Compound  Theory  Remark  Result
amorphous Nb58Si35Ti7 oxide  r²SCAN+rVV10  a learned potential made the glass  harmonic c_V at 100 K 0.216 kJ/(kg K); harmonic c_V at 150 K 0.328 kJ/(kg K); harmonic c_V at 200 K 0.418 kJ/(kg K); harmonic c_V at 250 K 0.488 kJ/(kg K); harmonic c_V at 300 K 0.543 kJ/(kg K); harmonic c_V at 400 K 0.621 kJ/(kg K)
melt-quenched amorphous 75.1HfO2-15.6Al2O3-9.2SiO2 (mol%)  r²SCAN+rVV10  a learned potential made the glass  harmonic c_V at 500 K 0.400 kJ/(kg K); harmonic c_V at 600 K 0.417 kJ/(kg K)